DFT-r2SCAN predicts that RhLaCa$_{2}$O$_{6}$ [#14] has a density of states at the Fermi level of 0.16 per eV per atom.

DFT-r2SCAN predicts that ZnZr$_{3}$C$_{2}$ [#194] has a density of states at the Fermi level of 0.41 per eV per atom.